Computed values

FeAs2 [Pnnm], P on As's site | r²SCAN with HSE06 band edges | (+1/0) level relative to the valence band maximum 0.55 eV | (+1/0) level's depth below the conduction band minimum 0.76 eV | (0/−1) level relative to the valence band maximum 0.89 eV | (0/−1) level's depth below the conduction band minimum 0.42 eV
CdZn2Te3 [Cc], Te vacancy defect (Vac(Te)), Wyckoff position 4a (0.13, 0.26, 0.87) | r²SCAN+rVV10 with HSE06 band edges (remark: further charges may be stable) | (+2/0) level relative to the valence band maximum 0.76 eV | (+2/0) level's depth below the conduction band minimum 1.25 eV | (0/−2) level relative to the valence band maximum 1.49 eV | (0/−2) level's depth below the conduction band minimum 0.52 eV
SrTiO3 (strontium titanium trioxide) [P4mm], Cl substituting for O (Cl(O)), Wyck. 1b, frac. coords. 0.5 0.5 0.02 | r²SCAN with HSE06 band edges (remark: further charges may be stable; By its imaginary polar vibration the perfect crystal would distort at 0 K, and these numbers are for the undistorted form) | (+1/0) level relative to the valence band maximum 3.36 eV | (+1/0) level's depth below the conduction band minimum 0.00 eV
Ba2CaWO6 [I4/m], Ba on Ca's site | r²SCAN with HSE06 band edges | (+2/+1) level relative to the valence band maximum 1.04 eV | (+2/+1) level's depth below the conduction band minimum 3.28 eV | (+1/0) level relative to the valence band maximum 1.22 eV | (+1/0) level's depth below the conduction band minimum 3.11 eV
orthorhombic silicon diarsenide, Sn substituting for As (Sn(As)), 4h site at (0.1, 0.61, 0.5) | DD-RSH-CAM (remark: further charges may be stable) | (0/−1) level relative to the valence band maximum 0.62 eV | (0/−1) level's depth below the conduction band minimum 0.90 eV
chalcopyrite silver selenogallate [I-42d], Se vacancy defect (Vac(Se)) | HSE | (+2/0) level relative to the valence band maximum 0.55 eV | (+2/0) level's depth below the conduction band minimum 0.88 eV | (0/−1) level relative to the valence band maximum 1.19 eV | (0/−1) level's depth below the conduction band minimum 0.24 eV
SrCuSbOSe2 [P21/m], Sb vacancy | HSE | (−1/−3) level relative to the valence band maximum 0.77 eV | (−1/−3) level's depth below the conduction band minimum 1.10 eV
Ag2CdGeTe2Se2 [C2], N on Se's site | r²SCAN+rVV10 with HSE06 band edges | (0/−1) level relative to the valence band maximum 0.10 eV | (0/−1) level's depth below the conduction band minimum 0.70 eV
BaCaGa4O8 [Imm2], Ga-on-Ca antisite defect (Ga(Ca)) | r²SCAN with HSE06 band edges | (+1/−1) level relative to the valence band maximum 3.97 eV | (+1/−1) level's depth below the conduction band minimum 0.95 eV
Nd10S19 [P4_2/n], H interstitial (H(i)) | HSE (remark: further charges may be stable; 4f levels left out) | (+1/−1) level relative to the valence band maximum 1.12 eV | (+1/−1) level's depth below the conduction band minimum 0.07 eV
CaCdSn2Se4 [P2/m], N substituting for Se (N(Se)), Wyckoff site 2m, x = 0.26, y = 0, z = 0.76 | r²SCAN+rVV10 with HSE06 band edges | (0/−1) level relative to the valence band maximum 0.00 eV | (0/−1) level's depth below the conduction band minimum 0.27 eV
Pb2O3 (dilead trioxide) [P2_1/c], N substituting for O (N(O)), 4e site (0.06, 0.07, 0.36) | r²SCAN with HSE06 band edges (remark: further charges may be stable) | (+1/−1) level relative to the valence band maximum 0.78 eV | (+1/−1) level's depth below the conduction band minimum 1.21 eV
α-Al2O3 [R-3c], Mg on Al's site next to N on O's site | HSE (remark: Mg_Al–N_O(+4) can rearrange into a lower defect; Mg_Al–N_O(+4) may not be converged) | (+4/+3) level relative to the valence band maximum 0.10 eV | (+4/+3) level's depth below the conduction band minimum 8.00 eV
Sc2In4O9 [P-3c1], H interstitial (H(i)) | HSE | (+1/0) level relative to the valence band maximum 3.99 eV | (+1/0) level's depth below the conduction band minimum 0.02 eV
15R-zinc monosulfide, F substituting for S (F(S)), Wyckoff position 3a (0, 0, 0.58) | HSE | (+1/−1) level relative to the valence band maximum 2.63 eV | (+1/−1) level's depth below the conduction band minimum 0.79 eV
SrGaTaO5 [C2/c], O vacancy, site 8f at 0.2 0.44 0.91 | HSE (remark: further charges may be stable) | (+2/0) level relative to the valence band maximum 3.42 eV | (+2/0) level's depth below the conduction band minimum 1.80 eV
3R beta-CuSCN [R3m], interstitial H | HSE | (+1/0) level relative to the valence band maximum 0.33 eV | (+1/0) level's depth below the conduction band minimum 3.09 eV | (0/−1) level relative to the valence band maximum 1.07 eV | (0/−1) level's depth below the conduction band minimum 2.36 eV
TiGeO4 [Cmmm], O interstitial (O(i)) | HSE (remark: further charges may be stable) | (0/−2) level relative to the valence band maximum 2.72 eV | (0/−2) level's depth below the conduction band minimum 0.18 eV
Bi2GeS4 [R-3m], Bi vacancy defect (Vac(Bi)) | HSE (remark: By its imaginary polar vibration the perfect crystal would distort at 0 K, and these numbers are for the undistorted form) | (+3/−3) level relative to the valence band maximum 0.46 eV | (+3/−3) level's depth below the conduction band minimum 0.76 eV
C3H4BN2Cl3 [P-1], Cl vacancy defect (Vac(Cl)), Wyckoff 2i, at 0.26 0.25 0.94 in direct coordinates | r²SCAN+rVV10 with HSE06 band edges | (+1/−1) level relative to the valence band maximum 2.86 eV | (+1/−1) level's depth below the conduction band minimum 2.83 eV
Ag2GeTeS2 [Imm2], S-on-Ge antisite defect (S(Ge)) | r²SCAN+rVV10 with HSE06 band edges | (+1/0) level relative to the valence band maximum 0.04 eV | (+1/0) level's depth below the conduction band minimum 0.94 eV | (0/−1) level relative to the valence band maximum 0.83 eV | (0/−1) level's depth below the conduction band minimum 0.16 eV
SrIn2Se4 [Fddd], Se-on-In antisite defect (Se(In)), 32h site at (0.09, 0.0, 0.95) | r²SCAN+rVV10 with HSE06 band edges (remark: further charges may be stable) | (+3/+1) level relative to the valence band maximum 0.11 eV | (+3/+1) level's depth below the conduction band minimum 2.44 eV | (+1/0) level relative to the valence band maximum 1.01 eV | (+1/0) level's depth below the conduction band minimum 1.54 eV | (0/−1) level relative to the valence band maximum 1.15 eV | (0/−1) level's depth below the conduction band minimum 1.40 eV
wurtzite indium monoarsenide, H interstitial (H(i)) | r²SCAN+rVV10 with HSE06 band edges | (+1/0) level relative to the valence band maximum 0.46 eV | (+1/0) level's depth below the conduction band minimum 0.00 eV
InAl2As3 [Cc], Si substituting for Al (Si(Al)), Wyckoff position 4a (0.0, 0.42, 1) | DD-RSH-CAM (remark: further charges may be stable) | (+1/−1) level relative to the valence band maximum 2.16 eV | (+1/−1) level's depth below the conduction band minimum 0.01 eV
hexagonal La2O3 [P-3m1], Al on La's site next to Al on La's site | PBE0 (remark: some electrons of Al_La–Al_La(-2) may be the host's own) | (0/−2) level relative to the valence band maximum 5.36 eV
β-HgS [F-43m], Hg vacancy | r²SCAN+rVV10 with HSE06 band edges | (+2/+1) level relative to the valence band maximum 0.38 eV | (+2/+1) level's depth below the conduction band minimum 0.01 eV | (+1/0) level relative to the valence band maximum 0.39 eV | (+1/0) level's depth below the conduction band minimum 0.00 eV
Li2HfO3 (lithium metahafnate) [C2/c], Hf-on-Li antisite defect (Hf(Li)), 4e site (0, 0.24, 0.25) | HSE | (+3/+1) level relative to the valence band maximum 4.97 eV | (+3/+1) level's depth below the conduction band minimum 1.05 eV
ScAl7N8 [Cm], N on Al's site, site 2a at 0.51 0 0.01 | HSE | (−3/−4) level relative to the valence band maximum 4.98 eV | (−3/−4) level's depth below the conduction band minimum 0.40 eV
Cd3ZnTe4 [I-42m], N substituting for Te (N(Te)) | HSE | (0/−1) level relative to the valence band maximum 0.06 eV | (0/−1) level's depth below the conduction band minimum 1.65 eV
ZnTe [F-43m], Zr on Zn's site | DD-RSH-CAM | (+2/+1) level relative to the valence band maximum 0.84 eV | (+2/+1) level's depth below the conduction band minimum 1.97 eV | (+1/0) level relative to the valence band maximum 1.60 eV | (+1/0) level's depth below the conduction band minimum 1.20 eV
chalcopyrite CGSe, Se interstitial (Se(i)) | DD-RSH-CAM | (+1/0) level relative to the valence band maximum 0.54 eV | (+1/0) level's depth below the conduction band minimum 1.46 eV
wurtzite AlN [P63mc], B on Al's site next to Y on Al's site | HSE | (+1/0) level relative to the valence band maximum 0.89 eV | (+1/0) level's depth below the conduction band minimum 4.71 eV | (0/−1) level relative to the valence band maximum 5.50 eV | (0/−1) level's depth below the conduction band minimum 0.10 eV